First-principles data

## gallium monochloride (Cmcm)
r2SCAN+D3(BJ) results
remark: doubtful: it relaxed to a cell whose proportions differ from the given one's by over 8%; without LO-TO splitting
highest Γ-point phonon frequency: 334 cm⁻¹

## SrCo2Ge2 (I4/mmm)
r²SCAN results
remark: without LO-TO splitting
highest Γ-point phonon frequency: 271 cm⁻¹

## C₁₄H₈ClNO₂ (P2₁2₁2₁), P = 1.5 GPa
r2SCAN+D3(BJ) results
remark: without LO-TO splitting
highest Γ-point phonon frequency: 3241 cm⁻¹

## Ag₃AlPd₄ (I4/mmm)
HSE06 results
remark: without LO-TO splitting
highest Γ-point phonon frequency: 233 cm⁻¹

## TiV₄W (F-43m)
LDA results
remark: without LO-TO splitting
highest Γ-point phonon frequency: 418 cm⁻¹

## BaO₈TiV₂ (C2/m)
r²SCAN results
remark: without LO-TO splitting
highest Γ-point phonon frequency: 964 cm⁻¹

## Zr2Ir3Cd2 (R-3m)
PET-OMat-S (machine-learned potential) results
remark: without LO-TO splitting
highest Γ-point phonon frequency: 193 cm⁻¹

## Br₂Cl₂CsLu (R3m)
MACE-MPA-0 (machine-learned potential) results
remark: without LO-TO splitting
highest Γ-point phonon frequency: 235 cm⁻¹

## LaPt₃Zn₂ (P6/mmm)
SevenNet-0 (machine-learned potential) results
remark: without LO-TO splitting
highest Γ-point phonon frequency: 204 cm⁻¹

## GaBP2 (R3m), +3% biaxial strain in the (0001) plane
PBEsol results
remark: without LO-TO splitting
highest Γ-point phonon frequency: 719 cm⁻¹

## AuMgPtSc (F-43m)
LDA results
remark: without LO-TO splitting
highest Γ-point phonon frequency: 278 cm⁻¹

## NaS₂Sc (P-3m1)
PET-OMat-S+D3(BJ) (machine-learned potential) results
remark: without LO-TO splitting
highest Γ-point phonon frequency: 363 cm⁻¹

## IrMn (Pmma)
HSE06 results
remark: not the ground state; doubtful; without LO-TO splitting
highest Γ-point phonon frequency: 276 cm⁻¹

## AuTi₂Zr₂ (Cmmm)
PBEsol results
remark: without LO-TO splitting
highest Γ-point phonon frequency: 247 cm⁻¹

## K2TaBiO6 (Fm-3m)
PBEsol results
remark: without LO-TO splitting
highest Γ-point phonon frequency: 823 cm⁻¹

## CrGa2S4 (P-3m1)
r2SCAN+rVV10 results
remark: without LO-TO splitting
highest Γ-point phonon frequency: 379 cm⁻¹

## F₆GaGeTl (P3)
PET-MAD-S 1.6 (machine-learned potential) results
remark: without LO-TO splitting
highest Γ-point phonon frequency: 587 cm⁻¹

## CaIrO₆Rh (P312)
PBEsol results
remark: without LO-TO splitting
highest Γ-point phonon frequency: 656 cm⁻¹

## YGaSe2 (R-3m)
PET-OMat-S (machine-learned potential) results
remark: without LO-TO splitting
highest Γ-point phonon frequency: 196 cm⁻¹

## C₃GeSi₄ (P-43m)
r²SCAN results
remark: without LO-TO splitting
highest Γ-point phonon frequency: 665 cm⁻¹

## Li₂SiZn (F-43m)
vdW-DF-cx results
remark: without LO-TO splitting
highest Γ-point phonon frequency: 405 cm⁻¹

## Ag2Pd3Sn2 (R3m)
PBEsol results
remark: without LO-TO splitting
highest Γ-point phonon frequency: 197 cm⁻¹

## CGe₂Si₂ (Imm2)
PET-OMAD-S (machine-learned potential) results
remark: without LO-TO splitting
highest Γ-point phonon frequency: 589 cm⁻¹

## HfZrMn4 (F-43m), +1% uniaxial strain along [110]
PET-OMat-S (machine-learned potential) results
remark: without LO-TO splitting
highest Γ-point phonon frequency: 310 cm⁻¹